First-principles data

Crystal & Space group & Case & Method & Remark & Specific surface energy [J m⁻²] \\
\hline
Hf2CuGa3 & Cm & (111) surface & r²SCAN & - & 1.57 \\
Mn3Cu2(101) & I4/mmm & - & r²SCAN & - & 1.96 \\
Bi3ScSe6(001) & P21/m & Se termination above Se, Bi and Bi & r2SCAN+rVV10 & - & 0.39 \\
CaIn2P2(10-10) & P63/mmc & - & r²SCAN & - & 0.75 \\
FeTaO4(11-1) & P2/c & - & r²SCAN & - & 1.02 \\
Pr2Ti3O8Cl2(110) & Pbcn & - & r²SCAN & - & 0.60 \\
Th3Ta2N7(102) & I4/mmm & - & r²SCAN & - & 1.30 \\
CePdGa6(102) & P4/mmm & Ga termination above Ga and Ga & r²SCAN & - & 0.94 \\
Li2MgAg & Fm-3m & (210) surface & r²SCAN & - & 0.73 \\
MnHfO3(10-14) & R-3 & O termination above 2 O & r2SCAN+U & - & 1.02 \\
CsPO2S(010) & P-1 & S termination above Cs & r2SCAN+rVV10 & - & 0.18 \\
SrCaRu2Al2B(001) & I4mm & - & r²SCAN & - & 0.39 \\
Ca2Mg2Cu3Zn12(10-14) & R-3m & - & r²SCAN & - & 1.10 \\
YNiAl3(001) & Pnma & 15.8-Å-thick slab & HSEsol & doubtful: it includes the strain energy of another functional's geometry & 1.88 \\
TaCo2B4(001) & Immm & 18.5-Å-thick slab & HISS & doubtful: it includes the strain energy of another functional's geometry & 3.25 \\
ZnAlSbSe & R3m & (11-20) surface & r2SCAN+rVV10 & - & 0.56 \\